When cubic BaH6IrNa (F-43m) is calculated with r²SCAN, the mean on site force constant (Na) is 18 N/m, the mean on site force constant (Ba) is 101 N/m, the mean on site force constant (Ir) is 508 N/m and the mean on site force constant (H) is 92 N/m.